First-principles data

revTPSS run on Ba6In4O10TeSe (space group I4/mmm) finished: computed E_g = 0.16 eV
HSE06 run on CaZnAl2 (space group R-3m) finished: computed E_g = 0.00 eV
vdW-DF-C09 run on Nb2Co2In (space group P4/mbm) finished: computed E_g = 0.00 eV
HSE06 run on zinc-blende GaP finished: computed E_g = 2.25 eV [observed: band gap 2.2 eV (p-type)]
r²SCAN run on Sc3Ir4Zn (space group R-3m) finished: computed E_g = 0.00 eV
HSE06 run on Cs3Ge2Br9 (space group P3m1) finished: computed E_g = 1.17 eV
HSE06 run on CuAlGeTe4 (space group I-4) finished: computed E_g = 0.78 eV
HSE06+D3(BJ) run on UB2O6 (space group C2) finished: computed E_g = 4.78 eV
r²SCAN run on Ta2Fe3Ru (space group P6_3/mmc) finished: computed E_g = 0.00 eV
PBEsol+D3(BJ) run on C4H6Se2 (space group Fdd2) finished: computed E_g = 2.82 eV
r²SCAN+U run on CuNiPtO4 (space group Imma) finished: computed E_g = 0.00 eV
r²SCAN run on NiPd3Au3Al (space group C2) finished: computed E_g = 0.00 eV
r²SCANh run on tetragonal AgInSe2, (110) biaxial strain, ε_∥ = +1.5%, ε_⊥ = 0 finished: computed E_g = 0.96 eV [observed: unstrained AgInSe2 (I-42d): band gap 1.2 eV]
r²SCAN+rVV10 run on Sr3CaPo4 (space group Cmmm) finished: computed E_g = 1.86 eV
HSE06 run on Bi4O4Se3 (space group Amm2) finished: computed E_g = 1.27 eV
r²SCAN+rVV10 run on Fr2KTaPo4 (space group I-42m) finished: computed E_g = 1.41 eV